First-principles data

With DFT (r2SCAN), we obtain for Bi₂InKCs₂ (Ibam) a non-SOC r2SCAN band gap of 0.71 eV.
Calculations on Li3Y2ScS6 (C2/m) with DFT (r2SCAN) yield a non-SOC r2SCAN band gap of 2.20 eV.